DFT results

At the r2SCAN+rVV10 level, W<sub>3</sub>S<sub>7</sub> (C2) shows a unit cell volume (80 atoms) of 1567 Å³ and a volume per atom of 19.59 Å³. According to r2SCAN-L, W2B3 (Imm2) has a cell volume V of 97.83 Å³ and a number of formula units Z of 2. At the DFT-r2SCAN level, FeAl3 (P42/mnm) shows a volume of the unit cell (Z = 4) of 243.8 Å³. According to DFT-PBEsol, Sn<sub>2</sub>Ge<sub>8</sub>S<sub>2</sub>TeSe<sub>7</sub> (Pm) has a conventional cell volume (20 atoms) of 454.0 Å³. At the DFT-r2SCAN level, RhIrO<sub>4</sub> (Cmm2) shows a unit cell volume (Z = 6) of 378.0 Å³ and a volume per atom of 10.50 Å³. According to DFT-r2SCAN, YbPb (P4/mmm) has a unit cell volume (Z = 1) of 56.62 Å³ and a volume per atom of 28.31 Å³. According to DFT-PBEsol, ZrWN<sub>2</sub> (P4/mmm) has a volume of the unit cell of 43.30 Å³, a number of formula units Z of 1 and a volume per atom of 10.82 Å³. At the r2SCAN+rVV10 level, GaSiTe4 (I-4) shows a conventional cell volume (12 atoms) of 376.4 Å³. According to DFT-PBEsol, Hg<sub>2</sub>AsI (P3m1) has a volume of the unit cell of 116.1 Å³ and a number of formula units Z of 1. According to r2SCANh, GaAlN2 (Pna21) has a unit-cell volume of 173.0 Å³ and a number of formula units Z of 4. According to r2SCAN+rVV10, CsLi<sub>3</sub>Sr<sub>4</sub>Cl<sub>12</sub> (Im-3) has a volume of the conventional unit cell of 1132 Å³ and a number of atoms in the cell of 40. At the DFT-r2SCAN level, Nb (Im-3m) shows a unit cell volume (2 atoms) of 36.00 Å³.